Rh3Zr2Y (P4/mmm) was studied in HSE, where its N(E) within ~0.4 eV of E_F equals 0.564 states/eV per atom.